Simulation summary

wurtzite ZnO [P63mc], V_{O}–Si_{Zn} by HSE06 (remark: Si_Zn–v_O(+4) may not be converged) => binding energy E_b (p-type limit, E_F = E_v, isolated defects minus complex) -1.64 eV, binding energy E_b (E_F = E_v + E_g/2, isolated defects minus complex) -1.64 eV
BN [F-43m], Be on B's site next to O on N's site by PBE0 => binding energy E_b (Be_{B}[-1] + O_{N}[+1] → (Be_{B}–O_{N})[0], isolated defects minus complex) 1.54 eV
monoclinic ZrO2 [P21/c], Si_{Zr}–Hf_{Zr} by HSE06 (remark: some electrons of Hf_Zr–Si_Zr(-2) may be the host's own; some electrons of Si_Zr(-2) may be the host's own) => binding energy E_b (n-type limit, E_F = E_c, isolated defects minus complex) 0.02 eV
wurtzite GaN [P63mc], V_{Ga}–Cd_{Ga} by HSE06 (remark: Cd_Ga–v_Ga(0) can rearrange into a lower defect; the host may rearrange around Cd_Ga–v_Ga(0); Cd_Ga–v_Ga can rearrange into a lower defect) => binding energy E_b (E_F = E_v + E_g/2, isolated defects minus complex) 0.02 eV, binding energy E_b (neutral pair from neutral constituents, isolated defects minus complex) 1.32 eV
α-quartz SiO2, Ga_{Si}–C_{Si} by r2SCAN (remark: the host may rearrange around C_Si–Ga_Si(+1)) => binding energy E_b (C_{Si}[+1] + Ga_{Si}[0] → (C_{Si}–Ga_{Si})[+1], isolated defects minus complex) 0.93 eV
4H-SiC, P_{Si}–N_{C} by r2SCAN => binding energy E_b (N_{C}[+1] + P_{Si}[+1] → (N_{C}–P_{Si})[+2], isolated defects minus complex) -1.10 eV
beta-Si3N4 [P63/m], interstitial O next to interstitial O by r2SCAN (remark: O_i–O_i can rearrange into a lower defect; the host may rearrange around O_i(-2)) => binding energy E_b (O_{i}[-2] + O_{i}[0] → (O_{i}–O_{i})[-2], isolated defects minus complex) 1.57 eV
sapphire (Al2O3), Si_{Al}–Cl_{O} by HSE06 (remark: Cl_O–Si_Al(-2) has rearranged away from the named sites; the host may rearrange around Cl_O–Si_Al(-2); the host may rearrange around Cl_O(-1); some electrons of Si_Al(-3) may be the host's own) => binding energy E_b (n-type limit, E_F = E_c, isolated defects minus complex) 1.70 eV
quartz-type GeO2, V_{O}–V_{O} by HSE06 (remark: v_O–v_O(+4) may not be converged) => binding energy E_b (V_{O}[+2] + V_{O}[+2] → (V_{O}–V_{O})[+4], isolated defects minus complex) 0.07 eV
rhombohedral LaAlO3 [R-3c], Ca on La's site next to N on O's site by HSE06 (remark: the host may rearrange around Ca_La–N_O(+1); the host may rearrange around N_O(+2)) => binding energy E_b (Ca_{La}[-1] + N_{O}[+2] → (Ca_{La}–N_{O})[+1], isolated defects minus complex) 0.85 eV
zinc-blende GaSb [F-43m], H_{i}–V_{Sb} by HSE06 (remark: v_Sb–H_i(-1) can rearrange into a lower defect; v_Sb–H_i can rearrange into a lower defect; v_Sb can rearrange into a lower defect; the host may rearrange around H_i(-1)) => binding energy E_b (V_{Sb}[0] + H_{i}[-1] → (V_{Sb}–H_{i})[-1], isolated defects minus complex) 1.77 eV
monoclinic HfO2 [P21/c], Sn_{Hf}–Mg_{Hf} by HSE06 (remark: the host may rearrange around Mg_Hf–Sn_Hf(+1); a lower state of Mg_Hf–Sn_Hf(+1) may be missing; the host may rearrange around Mg_Hf(+1)) => binding energy E_b (Mg_{Hf}[+1] + Sn_{Hf}[0] → (Mg_{Hf}–Sn_{Hf})[+1], isolated defects minus complex) 0.31 eV
hexagonal La2O3 [P-3m1], Y on La's site next to interstitial O by PBE0 => binding energy E_b (Y_{La}[0] + O_{i}[0] → (Y_{La}–O_{i})[0], isolated defects minus complex) 0.24 eV, binding energy E_b (Y_{La}[0] + O_{i}[-2] → (Y_{La}–O_{i})[-2], isolated defects minus complex) 0.20 eV
wurtzite AlN [P63mc], S on N's site next to a vacancy of N by HSE06 (remark: S_N–v_N(+4) may not be converged) => binding energy E_b (p-type limit, E_F = E_v, isolated defects minus complex) -1.25 eV
rutile SnO2 [P42/mnm], Zn on Sn's site next to interstitial H by PBE0 (remark: the host may rearrange around Zn_Sn–H_i(+1)) => binding energy E_b (Zn_{Sn}[0] + H_{i}[+1] → (Zn_{Sn}–H_{i})[+1], isolated defects minus complex) 0.85 eV
CuAu-I ordered InGaAs2, V_{Ga}–S_{As}, ordered alloy by HSE06 (remark: S_As–v_Ga(0) may not be converged; v_Ga can rearrange into a lower defect) => binding energy E_b (S_{As}[+1] + V_{Ga}[-1] → (S_{As}–V_{Ga})[0], isolated defects minus complex) 0.87 eV
HfZrO4 [Pc], Mg_{Hf}–La_{Zr}, ordered alloy by HSE06 (remark: the host may rearrange around La_Zr–Mg_Hf(-1); the host may rearrange around Mg_Hf(0)) => binding energy E_b (La_{Zr}[-1] + Mg_{Hf}[0] → (La_{Zr}–Mg_{Hf})[-1], isolated defects minus complex) 1.04 eV
β-Ga2O3, Sn_{Ga}–C_{O} by HSE06 => binding energy E_b (C_{O}[0] + Sn_{Ga}[+1] → (C_{O}–Sn_{Ga})[+1], isolated defects minus complex) 0.25 eV, binding energy E_b (C_{O}[-2] + Sn_{Ga}[+1] → (C_{O}–Sn_{Ga})[-1], isolated defects minus complex) 1.56 eV
tungstenite (WS2) [P63/mmc], V_{S}–Re_{W} by r2SCAN (remark: the donor level of Re_W is probably too deep) => binding energy E_b (Re_{W}[+1] + V_{S}[0] → (Re_{W}–V_{S})[+1], isolated defects minus complex) 0.11 eV, binding energy E_b (Re_{W}[0] + V_{S}[0] → (Re_{W}–V_{S})[0], isolated defects minus complex) 0.98 eV, binding energy E_b (Re_{W}[0] + V_{S}[-1] → (Re_{W}–V_{S})[-1], isolated defects minus complex) 1.13 eV
cubic Y2O3 [Ia-3], Al on Y's site next to a vacancy of O by PBE0 => binding energy E_b (Al_{Y}[0] + V_{O}[+2] → (Al_{Y}–V_{O})[+2], isolated defects minus complex) 1.18 eV, binding energy E_b (Al_{Y}[0] + V_{O}[+1] → (Al_{Y}–V_{O})[+1], isolated defects minus complex) 0.67 eV, binding energy E_b (Al_{Y}[0] + V_{O}[0] → (Al_{Y}–V_{O})[0], isolated defects minus complex) 0.41 eV, binding energy E_b (Al_{Y}[-1] + V_{O}[0] → (Al_{Y}–V_{O})[-1], isolated defects minus complex) 0.57 eV, binding energy E_b (Al_{Y}[-1] + V_{O}[-1] → (Al_{Y}–V_{O})[-2], isolated defects minus complex) 0.64 eV
cuprite Cu2O, Na_{Cu}–Cl_{O} by HSE06 (remark: Cl_O–Na_Cu(-1) has rearranged away from the named sites; the host may rearrange around Cl_O(-1)) => binding energy E_b (Cl_{O}[-1] + Na_{Cu}[0] → (Cl_{O}–Na_{Cu})[-1], isolated defects minus complex) 0.30 eV
diamond cubic Si [Fd-3m], Se on Si's site next to interstitial F by HSE06 => binding energy E_b (p-type limit, E_F = E_v, isolated defects minus complex) 0.13 eV, binding energy E_b (E_F = E_v + E_g/2, isolated defects minus complex) 1.24 eV, binding energy E_b (n-type limit, E_F = E_c, isolated defects minus complex) 0.95 eV, binding energy E_b (neutral pair from neutral constituents, isolated defects minus complex) 1.63 eV
cubic In2O3, F_{i}–C_{O} by r2SCAN (remark: C_O–F_i(+3) can rearrange into a lower defect; C_O–F_i(+3) may not be converged; the host may rearrange around C_O(+4); F_i can rearrange into a lower defect) => binding energy E_b (C_{O}[+4] + F_{i}[-1] → (C_{O}–F_{i})[+3], isolated defects minus complex) 1.27 eV
HfSiO4 [I41/amd], F on O's site next to a vacancy of Hf by PBE0 => binding energy E_b (F_{O}[+1] + V_{Hf}[-2] → (F_{O}–V_{Hf})[-1], isolated defects minus complex) 2.07 eV